ZnSnC₈O₈N₁₂H₂₀Cl₄ (space group P-1, No. 2)
functional: HSE06+D3
E_f: -0.69 eV per atom